First-principles data

* ZrNb2Al2 in P4/mbm: DFT (r2SCAN) reflectance at a wavelength of 450 nm 49 %, reflectance at a wavelength of 550 nm 48 %, reflectance at a wavelength of 633 nm 47 %, reflectance at a wavelength of 650 nm 47 %
* ScMgZrAl in F-43m: DFT (r2SCAN) reflectance at a wavelength of 450 nm 54 %, reflectance at a wavelength of 550 nm 55 %, reflectance at a wavelength of 633 nm 58 %, reflectance at a wavelength of 650 nm 60 %
* ScMg2Rh5P2 in P4/mbm: DFT (r2SCAN) reflectance at a wavelength of 450 nm 43 %, reflectance at a wavelength of 550 nm 45 %, reflectance at a wavelength of 633 nm 53 %, reflectance at a wavelength of 650 nm 55 %
* AuNi2Sc6 in Immm, #71: DFT (r2SCAN) reflectance at a wavelength of 450 nm 48 %, reflectance at a wavelength of 550 nm 51 %, reflectance at a wavelength of 633 nm 55 %, reflectance at a wavelength of 650 nm 56 %
* CaGaPt in Pnma, #62: DFT (r2SCAN) reflectance at a wavelength of 450 nm 39 %, reflectance at a wavelength of 550 nm 55 %, reflectance at a wavelength of 633 nm 51 %, reflectance at a wavelength of 650 nm 52 %
* In3MgSn4Sr2 in P-4m2, #115: DFT (r2SCAN) reflectance at a wavelength of 450 nm 61 %, reflectance at a wavelength of 550 nm 62 %, reflectance at a wavelength of 633 nm 57 %, reflectance at a wavelength of 650 nm 56 %
* Cu5Ga2Y in Immm, #71: DFT (r2SCAN) reflectance at a wavelength of 450 nm 46 %, reflectance at a wavelength of 550 nm 66 %, reflectance at a wavelength of 633 nm 78 %, reflectance at a wavelength of 650 nm 79 %
* MoNi2Si3 in Pmc21, #26: DFT (r2SCAN) reflectance at a wavelength of 450 nm 43 %, reflectance at a wavelength of 550 nm 46 %, reflectance at a wavelength of 633 nm 47 %, reflectance at a wavelength of 650 nm 47 %
* Hf4NSe5 in C2/m, #12: DFT (r2SCAN) reflectance at a wavelength of 450 nm 41 %, reflectance at a wavelength of 550 nm 43 %, reflectance at a wavelength of 633 nm 41 %, reflectance at a wavelength of 650 nm 40 %
* AgAlGa2 in R3m, #160: DFT (r2SCAN) reflectance at a wavelength of 450 nm 83 %, reflectance at a wavelength of 550 nm 84 %, reflectance at a wavelength of 633 nm 85 %, reflectance at a wavelength of 650 nm 85 %
* Ba2LaS3 in P-3m1, #164: r2SCAN+rVV10 reflectance at a wavelength of 450 nm 11 %, reflectance at a wavelength of 550 nm 5 %, reflectance at a wavelength of 633 nm 10 %, reflectance at a wavelength of 650 nm 11 %
* TaVMo2B4 in Amm2: DFT (r2SCAN) reflectance at a wavelength of 450 nm 47 %, reflectance at a wavelength of 550 nm 51 %, reflectance at a wavelength of 633 nm 55 %, reflectance at a wavelength of 650 nm 55 %
* BaInMgPt2 in I-4m2, #119: DFT (r2SCAN) reflectance at a wavelength of 450 nm 44 %, reflectance at a wavelength of 550 nm 44 %, reflectance at a wavelength of 633 nm 56 %, reflectance at a wavelength of 650 nm 55 %
* Al3Sr in P63/mmc, #194: DFT (r2SCAN) reflectance at a wavelength of 450 nm 63 %, reflectance at a wavelength of 550 nm 64 %, reflectance at a wavelength of 633 nm 64 %, reflectance at a wavelength of 650 nm 65 %
* Cu3GaSr in Imma, #74: DFT (r2SCAN) reflectance at a wavelength of 450 nm 57 %, reflectance at a wavelength of 550 nm 64 %, reflectance at a wavelength of 633 nm 71 %, reflectance at a wavelength of 650 nm 73 %
* GaNi4Sc in Cmmm, #65: DFT (r2SCAN) reflectance at a wavelength of 450 nm 53 %, reflectance at a wavelength of 550 nm 60 %, reflectance at a wavelength of 633 nm 63 %, reflectance at a wavelength of 650 nm 63 %
* Ba6PdPt2 in P-31m, #162: r2SCAN+rVV10 reflectance at a wavelength of 450 nm 24 %, reflectance at a wavelength of 550 nm 40 %, reflectance at a wavelength of 633 nm 44 %, reflectance at a wavelength of 650 nm 45 %
* Ag4Mg8Y in I4/mmm, #139: DFT (r2SCAN) reflectance at a wavelength of 450 nm 62 %, reflectance at a wavelength of 550 nm 60 %, reflectance at a wavelength of 633 nm 67 %, reflectance at a wavelength of 650 nm 68 %
* BaCaPd4 in F-43m: DFT (r2SCAN) reflectance at a wavelength of 450 nm 42 %, reflectance at a wavelength of 550 nm 60 %, reflectance at a wavelength of 633 nm 56 %, reflectance at a wavelength of 650 nm 54 %
* AuNi4S8 in F-43m, #216: DFT (r2SCAN) reflectance at a wavelength of 450 nm 42 %, reflectance at a wavelength of 550 nm 48 %, reflectance at a wavelength of 633 nm 51 %, reflectance at a wavelength of 650 nm 51 %
* half-Heusler CuMgSb: DFT (r2SCAN) reflectance at a wavelength of 450 nm 52 %, reflectance at a wavelength of 550 nm 47 %, reflectance at a wavelength of 633 nm 44 %, reflectance at a wavelength of 650 nm 44 %
* Pd5ScTe in P4/mmm, #123: DFT (r2SCAN) reflectance at a wavelength of 450 nm 53 %, reflectance at a wavelength of 550 nm 58 %, reflectance at a wavelength of 633 nm 62 %, reflectance at a wavelength of 650 nm 63 %
* CaMg2Au4 in Immm: DFT (r2SCAN) reflectance at a wavelength of 450 nm 67 %, reflectance at a wavelength of 550 nm 71 %, reflectance at a wavelength of 633 nm 70 %, reflectance at a wavelength of 650 nm 71 %
* Sm3Ni6Ga2 in Im-3m: DFT (r2SCAN) reflectance at a wavelength of 450 nm 51 %, reflectance at a wavelength of 550 nm 68 %, reflectance at a wavelength of 633 nm 70 %, reflectance at a wavelength of 650 nm 71 %